First-principles data

crystal, symmetry, case, experimental value, functional, remark, result
La-Sc-Fe compound LaSc2Fe9, "R-3m, No. 166", -, -, DFT-r2SCAN, -, 11 component of the elastic stiffness tensor in Voigt notation 184 GPa; 12 component of the elastic stiffness tensor in Voigt notation 76.9 GPa; 13 component of the elastic stiffness tensor in Voigt notation 75.8 GPa; 33 component of the elastic stiffness tensor in Voigt notation 216 GPa; 44 component of the elastic stiffness tensor in Voigt notation 55.7 GPa; 14 component of the elastic stiffness tensor in Voigt notation 7.3 GPa
Sc-Ni-In compound Sc2Ni2In, "P4/mbm, No. 127", (201) surface, -, RPBE, -, N adsorption energy (RPBE) -1.10 eV
wurtzite-derived MgGeN2, -, -, -, r2SCAN shifted to the HSE06 gap, -, n(0) 2.09; clamped-ion dielectric permittivity ε(∞) 4.38; refractive index n (λ = 589 nm) 2.14; Δn(λ → ∞) 0.022; birefringence at 589 nm 0.026; Abbe number 31
SrAgAs (strontium silver arsenide), "P63/mmc, No. 194", "(10-12) surface, AgAs termination above 2 Sr, from the bulk band edges", -, DFT-r2SCAN, -, surface IP 3.10 eV
CrTiVSe4 (chromium titanium vanadium selenide), "Cm, No. 8", -, -, r2SCAN and PBEsol+U, -, 46 component of the elastic stiffness tensor in Voigt notation 5.8 GPa
W2VMoC4 (tungsten vanadium molybdenum carbide), "R3m, No. 160", -, -, DFT-PBEsol, -, C33 531.2 GPa; C44 230.2 GPa; ν_H 0.284; longitudinal sound velocity v_l (polycrystalline) 7.159 km s⁻¹; polycrystalline transverse sound velocity 3.929 km s⁻¹; elastic Debye temperature θ_D 607.9 K
RhSnS (rhodium tin sulfide), "P21/c, No. 14", -, -, optB88-vdW, -, average volume per atom 19.2 Å³ per atom
C10H15ClCuN2O2S, "P-1, No. 2", -, -, r2SCAN+rVV10, -, number of 2p electrons per nitrogen atom in filled states 3.7; centre of gravity of the occupied N 2p states with respect to the top of the valence band -5.07 eV; number of 1s electrons per hydrogen atom in filled states 0.6; centre of gravity of the occupied H 1s states with respect to the top of the valence band -6.10 eV; number of 3d electrons per copper atom in filled states 9.4; centre of gravity of the occupied Cu 3d states with respect to the top of the valence band -2.40 eV
Ni2Si (nickel silicide), "Pnma, No. 62", -, "formation enthalpy -132 kJ/mol (anti-PbCl2 type, low-temperature form, 298 K)", DFT (LDA), -, ΔE_f -0.65 eV atom⁻¹
BaMo2(PO4)3, R-3c, -, -, DFT-HSE06, -, computed E_g (one spin channel) 5.45 eV
CuGeSiP3, Cm, "(010) surface, 5.6 Å film", -, DFT-PBEsol, -, surface energy γ 0.89 J m-2
InGaMo2O8 (indium gallium molybdenum oxide), "P-3m1, No. 164", -, -, r2SCAN+U, -, computed min. direct gap 3.47 eV
melilite-type Nd2Be2SiO7, -, -, -, DFT-r2SCAN, -, density of states effective mass for electrons 0.79 mₑ; electron effective density of states (Nc) at room temperature 1.8e+19 cm^-3; energy of the next conduction band above the lowest one 0.25 eV
Y3GaOS, "P21/m, No. 11", -, -, DFT-r2SCAN, -, computed bandgap 0.00 eV
P63/mmc Ru(0001) on P4/nmm BaHBr(001), -, -, -, r2SCAN+rVV10, -, minimum distance across the interface d_min 2.63 Å; interfacial dipole shift 1.03 eV
AgAu5Sn4Sb4 (silver gold tin antimonide), "P-1, No. 2", at 2 GPa, -, SOGGA, -, "near-Fermi-level density of states (DOS, window half-width ≈ 0.4 eV) 0.378 states/eV per atom"
Pu2Ti2O7 (plutonium titanium oxide), "C2/m, No. 12", -, -, DFT-HSE06, -, computed bandgap 3.04 eV
C6F6, "P21/c, No. 14", -, -, PET-MAD-S 1.6+D3(BJ) (machine-learned potential), -, bulk modulus B_0 9 GPa
Ga4BPAs4, "Imm2, No. 44", +1% biaxial strain in the (100) plane, -, PBE0, -, computed bandgap 1.66 eV
In in place of Si at the interface of NiSi(001) on Si(001), -, 1.12×10¹⁴ per cm², -, DFT-HSE06, the contact is strongly strained; an idealized interface; the same calculation in r2SCAN failed its lab check, interfacial segregation energy (Si bulk reference) -1.75 eV; impurity segregation energy (interface minus bulk NiSi) -1.06 eV; solute partitioning energy from silicon into NiSi -0.69 eV
Ca2ScUO6, P21/c, -, -, r2SCAN+U shifted to the HSE06 gap, -, n(0) 1.99; clamped-ion dielectric permittivity ε(∞) 3.95; refractive index n (λ = 589 nm) 2.03; Δn(λ → ∞) 0.019; birefringence at 589 nm 0.020; Abbe number 37
Ti-Os-Sn compound TiOs2Sn, "Fm-3m, No. 225", -, -, SevenNet-l3i5 (machine-learned potential), -, longitudinal sound velocity v_l (polycrystalline) 4.536 km s⁻¹; polycrystalline transverse sound velocity 1.460 km s⁻¹; elastic Debye temperature θ_D 196.2 K
RbMg4Sb3 (rubidium magnesium antimonide), "P4/mmm, No. 123", -, -, r2SCAN+rVV10 shifted to the HSE06 gap, -, n(0) 2.89; clamped-ion dielectric permittivity ε(∞) 8.35; refractive index n (λ = 589 nm) 3.37; Δn(λ → ∞) 0.034; birefringence at 589 nm 0.120; direct absorption onset at α = 1 μm⁻¹ 2.38 eV
Ba6Ru3O14, P3, -, -, DFT-r2SCAN, -, logarithmic derivative of the magnetic moment with respect to volume 0.03; inverse volume compressibility 36.4 GPa
Ca2HfO4 (calcium hafnium oxide), "Pbam, No. 55", "O vacancy, site 4g at 0.23 0.04 0, in the growth that favours it most", -, r2SCAN with HSE06 band edges, further charges may be stable, formation energy ΔE_f with the Fermi level at the center of the bandgap -0.56 eV
BaSrMgAs2 (barium strontium magnesium arsenide), "Cmc21, No. 36", -, -, r2SCAN and r2SCAN+rVV10, signs depend on the cell's orientation, linear electrooptic coefficient r33 (electronic only) 0.24 pm/V; linear electrooptic coefficient r23 (electronic only) 0.48 pm/V; linear electrooptic coefficient r42 (electronic only) 0.46 pm/V; linear electrooptic coefficient r13 (electronic only) 0.81 pm/V; linear electrooptic coefficient r51 (electronic only) 0.82 pm/V
Nb2SbO7F, "Cmmm, No. 65", -, -, DFT-r2SCAN, -, band-gap shift per unit pressure 48.9 meV/GPa; computed derivative of the band gap with respect to ln V -10.9 eV; computed change in the smallest direct energy gap per unit volumetric strain -11.2 eV; inverse volume compressibility 223 GPa
Mn-Ru compound Mn2Ru5, "C2/c, No. 15", -, -, DFT-r2SCAN, -, average volume per atom 13.4 Å³ per atom
SrAlSi5O2N7, "P1, No. 1", (001) surface, -, DFT-r2SCAN, -, surface energy γ 1.80 J m-2
Zr-Zn-Ga compound ZrZnGa, "P-6m2, No. 187", -, -, DFT-r2SCAN, -, ⟨ε_2^inter⟩ (800–2500 nm) 22
La-Mg-Rh compound LaMg9Rh2, "I41/amd, No. 141", -, -, DFT-r2SCAN, -, density of states at the Fermi level 0.47 per eV per atom
Ti-Co-Ru-Al compound TiCoRuAl, "F-43m, No. 216", at 600 K, -, DFT-r2SCAN, -, lattice thermal conductivity κ_L 19 W/m-K; monoisotopic lattice thermal conductivity 21 W/m-K; polycrystalline lattice thermal conductivity (100 nm grain size) 14 W/m-K; lattice thermal diffusivity α_L 6.3 mm²/s; C_V per unit volume 3.10 MJ/(m³ K); heat-capacity-weighted anharmonic phonon linewidth as a percentage of frequency 0.51